compound & symmetry & method & result \\
\hline
LaIn5 & No. 71 & DFT (r2SCAN) & D(EF) 0.44 per eV per atom \\
Mg2ZnGa & No. 11 & DFT (r2SCAN) & electric field gradient Vzz at Zn 5.22 ×10²¹ V/m²; Zn-site field-gradient asymmetry parameter 0.15; Zn quadrupolar coupling constant CQ (absolute value) 15.4 MHz; highest Zn NQR frequency 4.60 MHz; electric field gradient Vzz at Ga 7.65 ×10²¹ V/m²; Ga-site field-gradient asymmetry parameter 0.22 \\
Ga6S2Se2Te5 & No. 12 & r2SCAN+D3(BJ) & crystallographic density Dx 5.447 g cm⁻³; average nearest-neighbor distance 2.508 angstrom; unit-cell parameter a 20.18 angstrom; unit-cell edge length b 3.766 angstrom; c 10.55 angstrom; ∠(a, c) of the conventional cell 103.5 ° \\
ordered AuSe0.5S0.5 & No. 8 & r2SCAN+rVV10 & Pugh ratio (K/G) 2.67; longitudinal sound velocity 2.32 km s⁻¹; shear wave velocity 1.16 km s⁻¹; average elastic wave velocity vm 1.30 km s⁻¹; Debye temperature 137 K; lower limit of lattice thermal conductivity 0.32 W/(m K) \\